Crystal, Space group, Theory, Remark, Total magnetization per formula unit [μ_B]
hexagonal BaLaPt8B2, P6/mmm, r2SCAN, -, 0.00
Li2CoN, C2/m, r2SCAN, -, 0.00
orthorhombic HgGaAlGeAs4, P222, r2SCAN, -, 0.00
cubic TiCo4Au, F-43m, TM, doubtful, 5.24
hexagonal Ra3Al5, P6_3/mmc, r2SCAN, -, 0.00
monoclinic Cu2GeTeS2, Cc, r2SCAN, -, 0.00
Cs2TlMnCl6, Fm-3m, PBEsol, other calculations of this phase find no net moment, 4.0
tetragonal V2CuSn, P4_2/mmc, r2SCAN, -, 0.00
L10 PdFe, P4/mmm, PBE, -, 3.4
orthorhombic CaPr2BeO5, Pna2_1, r2SCAN, 4f moments left out, 0.00
Ta6GeBi, F4132, r2SCAN, -, 0.00
C4N4S4, C2/m, HSE06+D3, -, 0.00
triclinic AgNi(SO4)2, P-1, r2SCAN+U, -, 0.00
monoclinic CrVO(PO4), C2/c, PBE, -, 0.00
tetragonal MnPd7As2Te2, I4/mmm, r2SCAN, -, 4.39
orthorhombic HoRhBi, Pnma, PBE, 4f moments left out, 0.00